Q: What does r2SCAN meta-GGA give for CaPdF6 in P-31c?
A: The valence-band separation E<sub>v1</sub> − E<sub>v2</sub> is 0.04 eV.

Q: What does mTASK give for ordered MgTe<sub>0.2</sub>Se<sub>0.8</sub> in Immm?
A: The effective mass of electrons is 0.35 m_0.

Task: estimate the r2SCAN+rVV10 result for Ca5YSe6 in C2/m.
Answer: L* (CIELAB colour) 42, a* (CIELAB colour) -2, CIELAB b* -9 and metric chroma C*<sub>ab</sub> 9

Task: estimate the rVV10 result for Sb<sub>2</sub>PTe<sub>3</sub> in Cm (+0.5% uniaxial deformation along [001]) (remark: doubtful: the cells may differ in a second way, such as a distortion that only some of them made, so their differences needn't come from the stated change).
Answer: V/N 31.6 Å3/atom

Task: estimate the DFT (PBEsol) result for Hf<sub>2</sub>Mo<sub>2</sub>C<sub>3</sub>N in Pmmm.
Answer: V/N 11.1 Å3/atom

Q: What does r2SCAN meta-GGA give for CsAmMo<sub>2</sub>O<sub>8</sub> in Pccm?
A: The magnetic moment is 0.00 Bohr magnetons per atom.

Task: estimate the r2SCAN meta-GGA result for Nb6RhPt in Pm-3.
Answer: V/N 17.2 Å3/atom

Task: estimate the r2SCAN meta-GGA result for NiMo<sub>2</sub>Re<sub>2</sub>S<sub>8</sub> in Imm2.
Answer: electron m* (∥ c) 1.5 m_0, electron mass parallel to the b-axis 2.7 m_0 and electron effective mass along [100] 2.8 m_0

Task: estimate the r2SCAN meta-GGA result for YAgZn<sub>3</sub> in Cmcm.
Answer: reflectance at 450 nm 40 %, reflectance at 550 nm 61 %, reflectance at 633 nm 73 % and reflectance at 650 nm 74 %

Task: estimate the r2SCAN meta-GGA result for a (100)-oriented surface of MnRb3H5 in I4/mcm (terminated by Rb over 2 H, from the bulk band edges).
Answer: VBM depth below vacuum 2.27 eV

Q: What does r2SCAN with HSE06's shift give for amorphous In93Zn7 oxide (remark: a learned potential made the glass)?
A: The refractive index at 633 nm is 2.160.

Task: estimate the r2SCAN meta-GGA result for Ag<sub>2</sub>MgF<sub>8</sub> in P2<sub>1</sub>/c.
Answer: hole effective mass along the b axis 1.4 m_0 and hole effective mass along a direction 25° from [101] 16 m_0

Task: estimate the r2SCAN meta-GGA result for Ni<sub>2</sub>IrSi in Fmmm.
Answer: shortest Ni–Si distance 2.33 Å, shortest Ir–Si distance 2.43 Å and d<sub>NN</sub>(Ni–Ni) 2.50 Å

Task: estimate the DFT (PBEsol) result for ZnPd5Al4 in P4/mmm.
Answer: lowest optical phonon frequency at Γ (imaginary shown as negative) 65.02 cm⁻¹, ρ<sub>ph</sub>(300 K) in the ab plane 9.134 μΩ cm, phonon contribution to the c-axis resistivity at 300 K 9.904 μΩ cm, electron-phonon coupling strength λ 0.434 and electronic mean free path ℓ at 300 K 12.09 nm

Q: What does r2SCAN+D3(BJ) give for ordered BiAlTe<sub>1.5</sub>S<sub>1.5</sub> in Pm?
A: The E<sub>f</sub> is -0.51 eV/atom.

Task: estimate the HSE06 + spin-orbit coupling result for conduction electrons in hexagonal magnesium diboride.
Answer: 900 K Seebeck coefficient when doped to 1e+18 carriers per cubic centimeter 8 uV/K, 900 K Seebeck coefficient when doped to 1e+19 carriers per cubic centimeter 8 uV/K, 900 K Seebeck coefficient when doped to 1e+20 carriers per cubic centimeter 8 uV/K and 900 K Seebeck coefficient when doped to 1e+21 carriers per cubic centimeter 8 uV/K

Task: estimate the SevenNet-0 (machine-learned potential) result for Cd4Hg2S3TeSe2 in Cm (-1.2% biaxial strain in the (001) plane).
Answer: V/N 28.9 Å3/atom

Q: What does r2SCAN meta-GGA give for Cd<sub>2</sub>Ti<sub>3</sub>O<sub>8</sub> in C2/m?
A: The electron mass parallel to the b-axis is 1.1 m_0, the effective mass m<sub>n</sub>* for electrons 2° away from the c axis is 1.6 m_0 and the electron effective mass at 2° from the normal to the bc plane is 8.9 m_0.

Task: estimate the r2SCAN+rVV10 result for BaAl2SnS6 in C2/c.
Answer: hull distance 83 meV/atom, cohesive energy per atom 4.45 eV/atom, ρ<sub>calc</sub> 3.53 g/cc and SOC-corrected formation energy -1.287 eV/atom

Task: estimate the r2SCAN meta-GGA result for VWMo in Cm.
Answer: interband imaginary permittivity ε″ at 0.5 eV 59, interband imaginary permittivity ε″ at 0.75 eV 48, interband imaginary permittivity ε″ at 1 eV 40, interband imaginary permittivity ε″ at 1.25 eV 38, interband imaginary permittivity ε″ at 1.5 eV 31 and interband imaginary permittivity ε″ at 2 eV 25

Q: What does r2SCAN meta-GGA give for WMnFeGa in F-43m?
A: The shortest Mn–Ga distance is 2.58 Å, the shortest W–Fe distance is 2.58 Å and the shortest W–Mn distance is 2.58 Å.

Q: What does r2SCAN meta-GGA give for CaNi3Se4 in P2/m?
A: The magnetic moment is 0.00 Bohr magnetons per atom.

Task: estimate the r2SCAN meta-GGA result for Zr<sub>2</sub>Mo<sub>2</sub>C<sub>3</sub> in C2/m.
Answer: N(E<sub>F</sub>) 0.43 per eV per atom

Task: estimate the r2SCAN meta-GGA result for La<sub>2</sub>PdPt<sub>3</sub>P<sub>4</sub> in P-4m2.
Answer: abs. cross section per particle volume (small sphere in water, 400–700 nm) 15 μm²/μm³ and abs. cross section per particle volume (small sphere in water, 700–1350 nm) 7.6 μm²/μm³

Q: What does mBEEF give for Lu<sub>2</sub>SiO<sub>5</sub> (LSO) in P2<sub>1</sub>/c (remark: doubtful: it includes the strain energy of another functional's geometry)?
A: The E<sub>f</sub> is -3.60 eV/atom.

Task: estimate the r2SCAN meta-GGA result for a LiBa<sub>3</sub>Ru<sub>2</sub>O<sub>9</sub>(001) slab in Cmcm (BaO<sub>3</sub> termination above Ru, from the bulk band edges).
Answer: E<sub>vac</sub> − E<sub>CBM</sub> 4.36 eV

Task: estimate the r2SCAN meta-GGA result for Ir<sub>8</sub>In in I4/mmm.
Answer: L* (CIELAB colour) 86, a* (CIELAB colour) 0.00, CIELAB b* 4 and metric chroma C*<sub>ab</sub> 4

Task: estimate the rVV10 result for Hf2PtSSe5 in P3m1 (at 4 GPa).
Answer: lowest optical phonon frequency at Γ (imaginary shown as negative) 30.28 cm⁻¹

Task: estimate the r2SCAN meta-GGA result for Mg<sub>4</sub>Ag<sub>5</sub>Bi in P4/mmm.
Answer: N(E<sub>F</sub>) with SOC 0.33 per eV per atom

Task: estimate the r2SCAN+U shifted to the HSE06 gap result for ZnMnAs2O7 in P21/c.
Answer: refractive index (589 nm, 44° from c) 1.83, 589 nm refractive index along an indicatrix axis inclined at 17° to a 1.85 and refractive index along the b axis at 589 nm 1.86

Task: estimate the r2SCAN+rVV10 result for the Mössbauer signal from 121Sb nuclei in Sb(SO<sub>4</sub>)F<sub>3</sub> in P2<sub>1</sub>2<sub>1</sub>2<sub>1</sub>.
Answer: chemical isomer shift of antimony with respect to InSb 9.23 mm/s, Sb quadrupole interaction eQV_zz 6.48 mm/s, zz component of the Sb electric-field-gradient tensor in its principal axis system 14.8 ×10²¹ V/m² and Sb quadrupolar asymmetry parameter η<sub>Q</sub> 0.99

Q: What does r2SCAN meta-GGA give for CuCdF<sub>4</sub> in I4/mcm?
A: The bulk modulus B<sub>0</sub> is 104 GPa.